Simulation summary

- GdTcRhSi₂ [I-4m2]: r²SCAN ε′(633 nm) 3.4, optical dielectric constant (imaginary part, 633 nm) 22